[SevenNet-l3i5 (machine-learned potential)] Na2Ag2GeSn in P-6m2: conventional cell volume = 130.2 Å³, number of formula units Z = 1, volume per atom = 21.70 Å³
[DFT (r2SCAN)] Ag2TiSSe2 in Cmc21: conventional cell volume = 573.4 Å³, number of atoms in the cell = 24
[r²SCAN+rVV10] tin disulfide in I-42d (remark: doubtful: it relaxed to a cell whose proportions differ from the given one's by over 8%): conventional cell volume = 324.2 Å³, number of atoms in the cell = 12
[DFT (PBEsol)] Sr2InPS6 in Pmm2: conventional cell volume (10 atoms) = 235.1 Å³, volume per atom = 23.51 Å³
[DFT (r2SCAN)] TaAu2CuTe4 in P4_2/n: conventional cell volume (16 atoms) = 482.1 Å³, volume per atom = 30.13 Å³
[DFT (r2SCAN)] MnCoAl2 in I4/mmm: conventional cell volume = 100.3 Å³, number of atoms in the cell = 8, volume per atom = 12.54 Å³
[r²SCAN+rVV10] As2Te2S in R-3m: conventional cell volume (hexagonal axes) = 385.7 Å³, number of formula units Z = 3
[r²SCAN+rVV10] TiSbTe in Immm: conventional cell volume (Z = 4) = 275.9 Å³
[DFT (LDA)] HfZrS4 in P4/nbm: conventional cell volume (12 atoms) = 234.3 Å³
[SevenNet-l3i5 (machine-learned potential)] Ir2Co in P-3m1: conventional cell volume (3 atoms) = 40.68 Å³
[SevenNet-0 (machine-learned potential)] Bi3AlO6 in R3: conventional cell volume (hexagonal axes, 30 atoms) = 433.4 Å³
[DFT (PBE)] W2Os in I4/mcm: conventional cell volume = 196.6 Å³, number of formula units Z = 4